First-principles data

At the GAM level, Ti5Pb [Cmmm] shows a unit cell volume (Z = 2) of 222.5 Å³. At the GFN1-xTB (tight binding) level, α-W shows a cell volume of 34.18 Å³, a number of atoms in the cell of 2 and a volume per atom of 17.09 Å³. According to r2SCAN, low cristobalite (SiO<sub>2</sub>) has a unit cell volume of 171.8 Å³ and a number of atoms in the cell of 12. At the r2SCAN+rVV10 level, La<sub>3</sub>Si<sub>6</sub>N<sub>11</sub> [P4bm] shows a unit cell volume (40 atoms) of 500.8 Å³ and a volume per atom of 12.52 Å³. According to r2SCAN, Bi12O16F5 [P-1] has a conventional cell volume (Z = 2) of 1049 Å³. According to Stillinger-Weber (force field), ZnS [P42/mnm] has a cell volume V of 177.2 Å³ and a number of atoms in the cell of 8. According to PET-OMAD-S (machine-learned potential), Y<sub>2</sub>Pt<sub>6</sub>P [R-3m] has a conventional cell volume (hexagonal axes, Z = 3) of 460.9 Å³. At the r2SCAN+U level, Li<sub>24</sub>PbMn<sub>3</sub>Cl<sub>32</sub> [I4/mmm] shows a unit cell volume (Z = 2) of 2230 Å³. At the r2SCAN level, SnSi6C7 [Imm2] shows a unit cell volume (Z = 2) of 308.7 Å³ and a volume per atom of 11.02 Å³. According to r2SCANh, Be<sub>2</sub>GeSiN<sub>4</sub> [Pm] has a unit cell volume of 69.44 Å³ and a number of atoms in the cell of 8. At the r2SCAN level, TbNiC<sub>2</sub> [Amm2] shows a volume of the unit cell of 97.36 Å³ and a number of atoms in the cell of 8. According to PET-OMat-S (machine-learned potential), TiNbCoSi2 [C2/m] has a unit cell volume of 280.8 Å³ and a number of formula units Z of 4. At the r2SCAN level, MnPd<sub>6</sub>Au<sub>5</sub> [Cmmm] shows a unit cell volume of 382.8 Å³ and a number of atoms in the cell of 24. According to PBEsol, Hg<sub>2</sub>CdSeTe<sub>2</sub> [I-4m2] has a volume of the unit cell of 390.8 Å³ and a number of atoms in the cell of 12. According to r2SCAN, Ga4AlSb4As [Imm2] has a unit cell volume (20 atoms) of 554.2 Å³ and a volume per atom of 27.71 Å³. According to r2SCAN, Th<sub>2</sub>Au<sub>2</sub>InAl [P-4m2] has a cell volume of 159.4 Å³ and a number of formula units Z of 1. According to r2SCAN, Mg<sub>2</sub>Pt<sub>3</sub>Zn<sub>3</sub> [Amm2] has a unit cell volume (Z = 2) of 245.3 Å³. At the PBE level, CrFe<sub>4</sub>As<sub>2</sub> [P4<sub>2</sub>/mnm] shows a volume of the conventional unit cell of 182.7 Å³ and a number of formula units Z of 2. At the r2SCAN+rVV10 level, ScCl3·6H2O [P21/c] shows a unit cell volume of 483.1 Å³ and a number of atoms in the cell of 44. According to LDA, SnIn4Te7 [P-3m1] has a volume of the conventional unit cell of 346.7 Å³ and a number of formula units Z of 1. At the PBEsol+D3 level, MgLi<sub>2</sub>SiS<sub>4</sub> [Aem2] shows a volume of the conventional unit cell (Z = 4) of 626.1 Å³ and a volume per atom of 19.57 Å³. At the r2SCAN+rVV10 level, CsK4Cl5 [P4/nmm] shows a cell volume V of 656.2 Å³, a number of formula units Z of 2 and a volume per atom of 32.81 Å³. According to r2SCAN, NaK<sub>2</sub>F<sub>3</sub> [I4/mmm] has a volume of the conventional unit cell (12 atoms) of 202.3 Å³. At the r2SCAN level, ScFe15Pt40 [P1] shows a cell volume V of 826.6 Å³ and a number of formula units Z of 1. According to r2SCAN, sphalerite ZnTe has a volume of the conventional unit cell of 226.0 Å³, a number of atoms in the cell of 8 and a volume per atom of 28.24 Å³. According to r2SCAN, Co2 Ge1 Si1 Zn1 [P3m1] has a cell volume (5 atoms) of 63.15 Å³. According to PBEsol, CsF<sub>2</sub> [I4/mmm] has a volume of the conventional unit cell of 122.7 Å³ and a number of atoms in the cell of 6. At the r2SCAN level, Be<sub>4</sub>IBrF<sub>6</sub> [Cm] shows a conventional cell volume (24 atoms) of 437.8 Å³. At the r2SCAN level, NbIr [P2<sub>1</sub>/m] shows a cell volume V (4 atoms) of 64.28 Å³. At the PBE level, AgRu [P-6m2] shows a conventional cell volume of 31.19 Å³ and a number of formula units Z of 1. According to RPBE, cubic PbTiO<sub>3</sub> has a unit cell volume of 64.08 Å³ and a number of formula units Z of 1. According to WC, Mg3ZnO4 [R-3m] has a volume of the unit cell (hexagonal axes, 24 atoms) of 229.3 Å³.